Simulation summary

r2SCAN predicts that BaPdP (P2₁3) has an electron occupation of the 5p subshell per barium atom of 6.0, an occupied Ba 5p band center relative to the Fermi level of -13.69 eV, an electron occupation of the 4d subshell per palladium atom of 9.3, an occupied Pd 4d band center relative to the Fermi level of -3.43 eV, an electron occupation of the 3p subshell per phosphorus atom of 4.2 and an occupied P 3p band center relative to the Fermi level of -3.09 eV.

r²SCAN+U predicts that Ra₄CeMn₃O₁₂ (R3̄m) has an electron occupation of the 2p subshell per oxygen atom of 5.0 and an O 2p-band center vs. VBM (occupied states) of -1.87 eV.

r²SCAN+rVV10 gives LaSb₂ (P2₁/c) an electron occupation of the 5d subshell per lanthanum atom of 2.1, an occupied La 5d band center relative to the Fermi level of -2.68 eV, an electron occupation of the 4f subshell per lanthanum atom of 0.2, an occupied La 4f band center relative to the Fermi level of -1.60 eV, an electron occupation of the 5s subshell per antimony atom of 1.6 and an occupied Sb 5s band center relative to the Fermi level of -9.23 eV.

r2SCAN predicts that Ba2TmCu4O8 (Cmmm) has an electron occupation of the 2p subshell per oxygen atom of 5.1 and an occupied O 2p band center relative to the Fermi level of -3.23 eV.

r²SCAN+rVV10 gives RbInSiTe4 (P21/m) an electron occupation of the 5s subshell per tellurium atom of 1.8, a Te 5s-band center vs. VBM (occupied states) of -10.86 eV, an electron occupation of the 5p subshell per tellurium atom of 4.4 and a Te 5p-band center vs. VBM (occupied states) of -2.32 eV.

r2SCAN gives Sc2Rh4ZnIn (P4/mmm) an electron occupation of the 5s subshell per indium atom of 1.1, an occupied In 5s band center relative to the Fermi level of -6.31 eV, an electron occupation of the 5p subshell per indium atom of 2.2 and an occupied In 5p band center relative to the Fermi level of -3.22 eV.

r²SCAN+rVV10 predicts that Ba₆PSe₂Br₃ (C2/m) has an electron occupation of the 4p subshell per bromine atom of 5.8 and an occupied Br 4p band center relative to the Fermi level of -6.20 eV.

r²SCAN+rVV10 gives C₁₄H₁₂N₂O₄ (P1̄) an electron occupation of the 2p subshell per carbon atom of 2.7, a C 2p-band center vs. VBM (occupied states) of -4.61 eV, an electron occupation of the 1s subshell per hydrogen atom of 0.7, a H 1s-band center vs. VBM (occupied states) of -5.63 eV, an electron occupation of the 2p subshell per oxygen atom of 4.7 and an O 2p-band center vs. VBM (occupied states) of -3.14 eV.